Compound; Symmetry; Theory; Remark; Energy of mixing ΔE_mix (reference states: Cs2SrMnBr6 and Cs2SrMnI6, both in space group Fm-3m) [meV per atom]
Cs2SrMnI4Br2; I4/mmm; r²SCAN+rVV10; doubtful: the cell and its end members may not have kept one structure; 1.760